DFT results

crystal  symmetry  functional  result
TiSiC2  P63mc  PBE  unit cell volume 94.67 Å³; number of atoms in the cell 8
smithsonite (zinc carbonate)  R-3c  RPBE  unit cell volume (hexagonal axes, 30 atoms) 305.8 Å³
GeO2  C2/m  HSE06  unit cell volume 175.5 Å³; number of formula units Z 6
CuSrLiCl6  P312  r²SCAN+D4  unit cell volume 213.4 Å³; number of atoms in the cell 9